DFT results

Formula & Symmetry & System & Theory & Remark & Result \\
\hline
Ca$_{3}$YPt$_{4}$ & No. 139 & - & r²SCAN & - & nearest-neighbour bond length d(Ca–Pt) 2.97 angstrom; nearest-neighbour bond length d(Y–Pt) 2.97 angstrom \\
Ir$_{2}$MnGa & No. 123 & - & mBEEF & - & volume 14 Å³ per atom \\
Ca$_{3}$RhIn$_{3}$Sn$_{2}$ & No. 189 & - & r²SCAN & - & formation energy -0.6 eV atom⁻¹ \\
Hf4SnC2Se & P-6m2 & - & r²SCAN & - & a 3.387 angstrom; c-axis lattice parameter 13.39 angstrom; ρ$_{calc}$ 11.68 g/cm3; mean NN distance 2.446 angstrom; shortest interatomic distance d$_{min}$ 2.289 angstrom \\
fluorite-type CoSi$_{2}$ & - & vacancy-mediated vanadium diffusion on the Co sublattice & r²SCAN & The search reached its limit of time before it had tried every likely hop, so a lower path is likelier than usual & three-dimensional migration energy 2.83 eV; highest TS energy among impurity hops 2.41 eV \\
CrO3 & Ama2 & (100) surface, ending in half a plane of CrO2 over O & r²SCAN+rVV10 & - & surface relaxation Δz of the outer Cr atoms (relative to the slab center, outward positive) -0.84 angstrom \\
FeCoPd$_{6}$ & No. 123 & biaxially strained by -2.25% in the (001) plane, cell otherwise fixed & HSE06 & - & calculated band gap E$_{g}$ 0.0 eV \\
C$_{3}$H$_{6}$Cl$_{4}$N$_{3}$O$_{2}$P$_{3}$ & No. 36 & - & r²SCAN+rVV10 & - & electron DOS mass m$_{de}$ 3.4 m_0; conduction band effective density of states N$_{c}$ at 300 K 1.6e+20 cm^-3; CB1–CB2 separation 0.09 eV; hole effective mass 9.8 m_0; m$_{dh}$* 9.6 m_0; 300 K effective density of valence-band states N$_{V}$ 7.4e+20 cm^-3 \\
C$_{20}$H$_{17}$N$_{3}$O$_{3}$ & No. 1 & - & rVV10 & doubtful & m$_{e}$* 4.45 m_0 \\
rock-salt ZrS & - & - & HSE06 & - & formation energy -1.5 eV atom⁻¹ \\
C$_{20}$H$_{26}$CoF$_{8}$N$_{4}$O$_{10}$ & No. 2 & - & HSE06 & - & calculated band gap E$_{g}$ 4.8 eV \\
V$_{2}$Si$_{2}$O$_{7}$ & No. 227 & - & r²SCAN+U & - & V$_{zz}$ at the V nucleus -11.8 ×10²¹ V/m²; η of the EFG at V 0.00; absolute value of eQV_zz/h at the vanadium nucleus 14.8 MHz; highest V NQR frequency 3.17 MHz; V$_{zz}$ at the Si nucleus 0.72 ×10²¹ V/m²; η of the EFG at Si 0.00 \\